Cs3Ce3SnS8 [R-3m] was studied in r²SCAN+rVV10, where its spin polarisation of current equals -42 %.